Computed values

compound	symmetry	theory	remark	excess enthalpy over a mechanical mixture of Cmcm CrB and Cmcm MoB [meV/atom]
chromium molybdenum boride CrMoB2	Amm2	LAK	doubtful: it includes the strain energy of another functional's geometry	30.79